HfCo3B2 [P6/mmm], (11-21) surface / RPBE / RPBE E_ads(N2, molecular) -0.51 eV
tetragonal CoScSi (001) [P4/nmm] / RPBE / RPBE E_ads(N2, molecular) -0.31 eV